DFT results

K3YIr2O9 (P63/mmc) / DFT (r2SCAN) / cohesive energy including spin-orbit coupling 4.71 eV/atom
CaLa$_2$ZrO$_6$ (R3), at 300 K / DFT (r2SCAN) / single-grain lattice thermal conductivity κ$_l$ (a axis, 100 nm grain) 2.7 W/(m·K) / lattice thermal conductivity along the b axis within a single 100 nm grain 2.7 W/(m·K) / lattice thermal conductivity along the c axis within a single 100 nm grain 2.3 W/(m·K)
YNiP (P6$_3$/mmc), (10-10) surface, top layer 0.5 Y (out of 2 Y), then Ni (out of NiP), P (out of NiP), 1.5 Y (out of 2 Y) and NiP / DFT (r2SCAN) / workfunction 2.92 eV
FeAl$_3$Si$_2$ (Pbcn), Ga atom occupying a Si lattice site (Ga$_\text{Si}$), 1 in 8 / r2SCAN+rVV10 / energy of substitution 0.17 eV
C$_{11}$H$_{11}$N$_3$O$_2$ (Cc) / r2SCAN+rVV10 / distance between the nearest hydrogen and oxygen atoms 1.02 angstrom / distance between the nearest carbon and hydrogen atoms 1.08 angstrom / distance between the nearest carbon and oxygen atoms 1.23 angstrom / distance between the nearest carbon and nitrogen atoms 1.32 angstrom / nearest-neighbour spacing d(C–C) 1.38 angstrom
GaMo$_4$S$_8$ (R3m) / DFT (r2SCAN) / N$_v$ at 300 K 3.4e+20 cm^-3 / separation of the two highest valence bands in the VBM spin channel 0.03 eV / energy separation between the spin-up and spin-down valence-band maxima 0.09 eV
AgHg$_2$GaTe$_4$ (I-42m), on the lattice of AgCd2GaTe4 / HSEsol+SOC / calculated E$_g$ 0.20 eV
GeSiS$_4$ (I-4) / DFT (r2SCAN) / most intense Raman peak 304 cm-1 / % of total integrated Raman intensity in the dominant peak 61 / Raman efficiency of the strongest peak 1800 ×10⁻⁹ per cm per sr / differential Raman cross section per unit volume summed over all lines 2900 ×10⁻⁹ per cm per sr / isotropic average of the electronic dielectric tensor 5.15
thallium(I) metaphosphate (P2$_1$/c), CB electrons / r2SCAN + SOC / Seebeck coefficient at 600 K and a carrier concentration of 1e+18 cm⁻³ -579 uV/K / Seebeck coefficient at 600 K and a carrier concentration of 1e+19 cm⁻³ -382 uV/K / Seebeck coefficient at 600 K and a carrier concentration of 1e+20 cm⁻³ -189 uV/K / Seebeck coefficient at 600 K and a carrier concentration of 1e+21 cm⁻³ -45 uV/K
Li$_5$Cd$_4$ (P-3m1), on the lattice of Li5In4 / DFT (r2SCAN) / average nearest-neighbor distance 2.891 angstrom / avg. NN distance at the Cd site (14 neighbors) 3.116 angstrom
ScV$_2$B$_6$ (P6/mmm) / hybrid DFT (HSE06) / average DOS within approximately ±0.4 eV of the Fermi level 0.244 states/eV per atom
Pb$_7$O$_4$(BO$_3$)Br$_3$ (C2/c) / B3LYP (remark: it relaxed far from the starting structure) / E$_f$ -1.46 eV/atom